Formula	Space group	Functional	Result
LiNbO3-type O$_{3}$SnZn	R3c	DFT (r2SCAN)	volume of the unit cell (hexagonal axes) 337.2 Å³; number of formula units Z 6
AuMgZn$_{2}$	Cmcm	DFT (r2SCAN)	volume of the unit cell 277.9 Å³; number of atoms in the cell 16; volume per atom 17.37 Å³
anatase O$_{2}$Ti	-	DFT (r2SCAN)	volume of the unit cell 136.8 Å³; number of formula units Z 4
AuZn$_{5}$	Cmmm	AM05	volume of the unit cell (Z = 2) 172.6 Å³
chalcopyrite As$_{2}$CdSi	I-42d	DFT (PBEsol)	volume of the unit cell (Z = 4) 380.2 Å³; volume per atom 23.76 Å³
N$_{2}$NbZr	P3m1	DFT (PBEsol)	volume of the unit cell (Z = 1) 55.59 Å³; volume per atom 13.90 Å³
In$_{3}$La$_{2}$SSe$_{5}$Y	P1	DFT (PBEsol)	volume of the unit cell (Z = 1) 345.3 Å³
CrMn$_{2}$S$_{6}$Sb	C2/m	r2SCAN+U+rVV10	volume of the unit cell (20 atoms) 405.4 Å³
Heusler InNi$_{2}$Ti	-	revTPSS	volume of the unit cell (16 atoms) 219.5 Å³; volume per atom 13.72 Å³
GaIn$_{2}$Sb$_{3}$	P3m1	DFT (PBE)	volume of the unit cell (12 atoms) 412.7 Å³; volume per atom 34.39 Å³
I$_{9}$In$_{2}$Rb$_{5}$Tl$_{2}$	P-6m2	DFT (r2SCAN)	volume of the unit cell (18 atoms) 854.8 Å³
Ag$_{4}$BiPb	F-43m	hybrid DFT (HSE06)	volume of the unit cell 527.2 Å³; number of atoms in the cell 24